Calculated properties

compound	symmetry	theory	remark	result
Eu₃SnTeI₆	R3m	r2SCAN+rVV10	-	total magnetic moment 21.00 μB per formula unit
La₁₁ScGa₂₀O₄₈	F222	hybrid DFT (HSE06)	-	magnetic moment per formula unit 0.00 μB
Lu4Co7Ga	P-3m1	DFT (r2SCAN)	-	magnetic moment per formula unit 9.32 μB
KLiFeBr₅	C2/c	r2SCAN+U+rVV10	-	net magnetic moment 0.00 μB/formula unit
MnPd2Al	P4/mmm	vdW-DF2	not the ground state	total magnetic moment per formula unit 4.10 μ_B
Fe2Pd9Bi	I4/mmm	DFT (r2SCAN)	not the ground state	total magnetic moment per formula unit 9.11 μB
BiZn₇O₃F₁₃	P-1	r2SCAN+rVV10	-	magnetic moment per formula unit 0.00 μB
HgMnTe₂	Pmmm	LAK	-	magnetic moment per formula unit 0.00 μB
CuCoP	P4/nmm	SOGGA	-	magnetic moment 0.11 μB per formula unit
V₅GaSb₂	I4/mcm	DFT (r2SCAN)	-	total spin moment per formula unit 0.00 μB
Fe₁₄AlGe	Cmmm	HSE12	-	total magnetic moment per formula unit 38.17 μ_B
Sr₇Zr₈Sn(BO₃)₁₆	R-3	r2SCAN0	-	magnetic moment per formula unit 0.00 μB
La₂GeTe₄	P-4m2	r2SCAN+rVV10	-	magnetic moment 0.00 μB/formula unit
TlGa₄AsP₄	P1	r2SCAN+rVV10	-	total spin moment per formula unit 0.00 μB
TiTeI	R3m	r2SCAN+rVV10	the magnetic order is undecided	total spin moment 0.00 μB per formula unit
Sm₃Cu₂Ga₃	Cmcm	DFT (r2SCAN)	4f moments left out	magnetic moment per formula unit 0.00 μB
BiAuTe₂	P6₃/mmc	r2SCAN+rVV10	-	magnetic moment 0.00 μB/formula unit
Ta2Co3NiSi4	C222	DFT (r2SCAN)	another spin order may be lower	net magnetic moment 0.83 μB/formula unit
KMnSb	P4/nmm	hybrid DFT (HSE06)	-	magnetic moment 0.00 μB/formula unit
PbLaRhTiO₆	R3	DFT (r2SCAN)	-	net magnetic moment 0.00 μB per formula unit
MnFe₁₁Pt₄Pd₂Ni₂	I4mm	DFT (r2SCAN)	another spin order may be lower	total magnetic moment per formula unit 40.71 μB
CoMn₂HF₅	P2/m	r2SCAN+U	the magnetic order is undecided	total magnetic moment 7.00 μB/formula unit
LiMg4B3N6	Im-3m	DFT (r2SCAN)	-	total magnetic moment 0.00 μB per formula unit
1T-NbTe2	P-3m1	vdW-DF3-opt2	-	magnetic moment 0.00 μB per formula unit